formula; method; normalized first moment of the occupied Bi 6p projected density of states about E_F [eV]
NaCl-type lutetium bismuthide; r2SCAN+rVV10; -2.62